Simulation summary

Formula, Space group, Method, Result
Nb4Ru5In, P4/mmm, r2SCAN, energy above hull 67 meV/atom; cohesive energy 6.23 eV/atom; states at Fermi level 0.95 per eV per atom; unenhanced Sommerfeld coefficient 22.4 mJ/(mol K²); density 10.32 g/cm³
Hf3VPd12, P4/mmm, r2SCAN, energy above hull 0.0 meV/atom; cohesive energy 5.29 eV/atom; states at Fermi level 0.18 per eV per atom; unenhanced Sommerfeld coefficient 6.7 mJ/(mol K²); density 12.46 g/cm³; formation energy with spin-orbit coupling -0.729 eV/atom
Mg13Ga3, Amm2, r2SCAN, energy above hull 60 meV/atom; cohesive energy 1.95 eV/atom; states at Fermi level 0.35 per eV per atom; unenhanced Sommerfeld coefficient 13.3 mJ/(mol K²); density 2.56 g/cm³
YRh4Sn6, I-42m, r2SCAN, energy above hull 0.0 meV/atom; cohesive energy 4.73 eV/atom; states at Fermi level 0.45 per eV per atom; unenhanced Sommerfeld coefficient 11.7 mJ/(mol K²); density 8.66 g/cm³; formation energy with spin-orbit coupling -0.596 eV/atom